Calculated properties

At the r2SCAN+SOC level, tetragonal Au$_{2}$CdSiS$_{4}$ (space group I$\bar{4}$2m) shows a unit cell volume of 347.4 Å³ and a number of formula units Z of 2.
At the DFT-PBE level, tetragonal KLiS (space group P4/nmm) shows a cell volume V (Z = 2) of 131.6 Å³.
At the rVV10 level, triclinic C$_{9}$H$_{3}$BCl$_{4}$F$_{2}$N$_{2}$ (space group P$\bar{1}$) shows a conventional cell volume (42 atoms) of 564.0 Å³.
According to DFT-PBEsol, tetragonal InAs (space group P4/mmm) has a unit cell volume (Z = 1) of 46.29 Å³.
At the r2SCAN+U level, LiCuO2 (space group C2/m) shows a cell volume of 74.08 Å³ and a number of formula units Z of 2.
At the DFT-r2SCAN level, orthorhombic ScRh$_{5}$ (space group Cmmm) shows a cell volume V (Z = 2) of 173.8 Å³.
At the DFT (LDA) level, RbLaSe2 (space group R-3m) shows a unit cell volume (hexagonal axes, 12 atoms) of 381.2 Å³.
According to DFT-r2SCAN, rhombohedral Sc$_{3}$SiTe$_{2}$ (space group R$\bar{3}$m) has a conventional cell volume (hexagonal axes, Z = 3) of 432.5 Å³ and a volume per atom of 24.03 Å³.
According to MACE-MPA-0 (machine-learned potential), orthorhombic Sc$_{3}$As$_{2}$ (space group Pnma) has a unit cell volume of 407.4 Å³, a number of atoms in the cell of 20 and a volume per atom of 20.37 Å³.
At the r2SCAN+SOC level, monoclinic AuAsTe$_{4}$ (space group C2/m) shows a unit cell volume of 324.8 Å³ and a number of atoms in the cell of 12.
At the DFT-r2SCAN level, Rh3SnBi2 (space group Cmcm) shows a unit cell volume of 487.9 Å³ and a number of atoms in the cell of 24.
At the DFT-r2SCAN level, orthorhombic AgH$_{2}$OCl (space group Pmma) shows a cell volume of 138.5 Å³ and a number of formula units Z of 2.
At the PET-OMAD-S+D3(BJ) (machine-learned potential) level, cubic Xe (space group Fm$\bar{3}$m) shows a volume of the unit cell (4 atoms) of 220.4 Å³.
At the SevenNet-l3i5+D3(BJ) (machine-learned potential) level, AlGaO2Cl2 (space group Pmm2) shows a volume of the unit cell (6 atoms) of 92.89 Å³.
At the r2SCAN+U+rVV10 level, monoclinic Co(NO$_{3}$)$_{2}$·2H$_{2}$O (space group P2$_{1}$/c) shows a unit cell volume (30 atoms) of 279.3 Å³.
At the DFT-PBEsol level, hexagonal PdNiGe (space group P$\bar{6}$2m) shows a volume of the unit cell (9 atoms) of 118.4 Å³.
At the DFT-r2SCAN level, tetragonal Cs$_{2}$AgI (space group P4/mmm) shows a cell volume V (Z = 1) of 188.4 Å³.
At the DFT (LDA) level, orthorhombic ordered Sn$_{0.5}$Si$_{0.5}$O$_{2}$ (space group Cmmm) shows a unit-cell volume of 116.5 Å³ and a number of atoms in the cell of 12.
According to DFT-r2SCAN, ZrMoSb (space group Pnma) has a unit cell volume of 242.8 Å³ and a number of formula units Z of 4.
According to DFT-r2SCAN, rhombohedral Th$_{2}$Co$_{9}$Ni$_{8}$ (space group R$\bar{3}$m) has a unit cell volume (hexagonal axes) of 726.2 Å³ and a number of atoms in the cell of 57.
At the DFT-r2SCAN level, tetragonal La$_{4}$Mg (space group I4/m) shows a unit cell volume of 341.6 Å³ and a number of atoms in the cell of 10.
According to MACE-MPA-0 (machine-learned potential), tetragonal Sc$_{2}$B$_{3}$N$_{5}$ (space group I$\bar{4}$m2) has a volume of the unit cell of 176.5 Å³, a number of formula units Z of 2 and a volume per atom of 8.824 Å³.
According to DFT-PBEsol, cubic Cd$_{4}$SeS$_{3}$ (space group P$\bar{4}$3m) has a unit cell volume of 205.0 Å³ and a number of formula units Z of 1.
At the vdW-DF3-opt2 level, CsAg2RhCl6 (space group R-3) shows a volume of the unit cell (hexagonal axes) of 881.6 Å³, a number of formula units Z of 3 and a volume per atom of 29.39 Å³.
According to DFT (LDA), AlB2-type NbB$_{2}$ (space group P6/mmm) has a cell volume V of 27.19 Å³, a number of formula units Z of 1 and a volume per atom of 9.064 Å³.
At the DFT-PBEsol level, orthorhombic Hf$_{2}$P$_{2}$TeSe (space group Imm2) shows a unit-cell volume of 232.4 Å³, a number of formula units Z of 2 and a volume per atom of 19.37 Å³.
At the DFT-r2SCAN level, Li6Ca2MgO6 (space group R-3) shows a unit cell volume (hexagonal axes, 45 atoms) of 441.0 Å³ and a volume per atom of 9.800 Å³.
According to DFT-PBEsol, rhombohedral Nb$_{2}$Co$_{3}$Cu (space group R$\bar{3}$m) has a volume of the unit cell (hexagonal axes, Z = 3) of 224.8 Å³.
According to DFT-r2SCAN, tetragonal AuGa$_{3}$ (space group P4/nmm) has a volume of the unit cell (8 atoms) of 153.1 Å³.
At the MACE-MPA-0 (machine-learned potential) level, rhombohedral Cd4SSeTe2 (space group #160) shows a cell volume (hexagonal axes) of 779.3 Å³, a number of formula units Z of 3 and a volume per atom of 32.47 Å³.
According to DFT-PBEsol, tetragonal BaMgAl (space group I4/mmm) has a conventional cell volume (Z = 4) of 369.3 Å³.
According to DFT-r2SCAN, orthorhombic Ti$_{9}$N (space group Cmmm) has a unit cell volume of 316.2 Å³ and a number of formula units Z of 2.